Calculated properties

Calculations on orthorhombic Zn6Se4TeS (C222) with OFR2 yield a unit-cell volume of 543.6 Å³ and a number of formula units Z of 2.
With PBE, we obtain for cubic NaS (F-43m) a unit-cell volume of 254.9 Å³ and a number of atoms in the cell of 8.
Calculations on tetragonal TiV2CN2 (I4/mmm) with PBEsol yield a unit-cell volume (12 atoms) of 106.5 Å³.
Calculations on La3NS3 (Pnma) with r²SCAN yield a unit-cell volume (28 atoms) of 680.4 Å³.
With PBEsol, we obtain for cubic TaHfWMo (F-43m) a unit-cell volume (16 atoms) of 272.4 Å³ and a volume per atom of 17.03 Å³.
Calculations on In3GaN4 (R3m) with PBEsol yield a unit-cell volume (hexagonal axes) of 347.4 Å³, a number of formula units Z of 3 and a volume per atom of 14.47 Å³.
With r2SCAN+rVV10, we obtain for orthorhombic NaBa2O (Cmme) a unit-cell volume (Z = 4) of 710.1 Å³ and a volume per atom of 44.38 Å³.
Calculations on trigonal Mn3Co6Ga2Ge (P-3m1) with MACE-MPA-0 (machine-learned potential) yield a unit-cell volume (Z = 1) of 141.8 Å³ and a volume per atom of 11.82 Å³.
With rSCAN, we obtain for cubic ordered Sc0.75Al0.25N (Pm-3m) a unit-cell volume (8 atoms) of 85.94 Å³.
With SevenNet-0 (machine-learned potential), we obtain for orthorhombic Au2S3 (Fdd2) a unit-cell volume of 896.0 Å³ and a number of formula units Z of 8.
Calculations on Ge3Sn5 (R3m) with PBEsol yield a unit-cell volume (hexagonal axes) of 728.9 Å³ and a number of atoms in the cell of 24.
With vdW-DF, we obtain for monoclinic BaCuBSe3 (C2/m) a unit-cell volume of 659.0 Å³, a number of formula units Z of 4 and a volume per atom of 27.46 Å³.
With PBEsol, we obtain for B20 MnSi (P213) a unit-cell volume of 89.52 Å³ and a number of atoms in the cell of 8.
With rev-vdW-DF2, we obtain for orthorhombic AlSbTe (Pnma) a unit-cell volume of 369.1 Å³ and a number of formula units Z of 4.
With rigid-ion Morse (force field), we obtain for tetragonal Ba2SrCaZr4O12 (I4/mmm) a unit-cell volume of 579.4 Å³ and a number of atoms in the cell of 40.
With PBEsol, we obtain for cubic Pd (Fm-3m) a unit-cell volume (4 atoms) of 58.50 Å³.
Calculations on LiTi3N4 (Pm-3m) with r²SCAN yield a unit-cell volume of 72.64 Å³ and a number of atoms in the cell of 8.
Calculations on tetragonal TaSe4 (P4/mcc) with r2SCAN+rVV10 yield a unit-cell volume of 223.9 Å³, a number of atoms in the cell of 10 and a volume per atom of 22.39 Å³.
With r2SCAN+rVV10, we obtain for rhombohedral KBaAu3Sb2 (R-3m) a unit-cell volume (hexagonal axes) of 630.6 Å³ and a number of formula units Z of 3.
With r2SCAN+SOC, we obtain for orthorhombic Zr2TaRu6Sn3 (Cmmm) a unit-cell volume of 399.1 Å³ and a number of formula units Z of 2.
Calculations on NH3 phase I (P213) with r²SCAN yield a unit-cell volume of 125.6 Å³ and a number of formula units Z of 4.
With HSE06, we obtain for RbAg3Te2 (C2/m) a unit-cell volume (Z = 2) of 460.9 Å³.
Calculations on Zr2O (P-3m1) with SevenNet-l3i5 (machine-learned potential) (remark: doubtful: it relaxed to a cell whose proportions differ from the given one's by over 8%) yield a unit-cell volume (Z = 1) of 47.48 Å³.
Calculations on rhombohedral Ag2SeP (R-3m) with PBEsol yield a unit-cell volume (hexagonal axes) of 219.8 Å³ and a number of formula units Z of 3.